Calculated properties

zincblende CdTe, at 1 GPa by DFT-PBEsol (remark: doubtful: two programs disagree under PBEsol) => mean linear expansion coefficient α at 300 K 2.991 ppm/K [measured: CdTe (F-43m) at ambient pressure: linear thermal expansion coefficient 4.9 10⁻⁶/K (300 K)]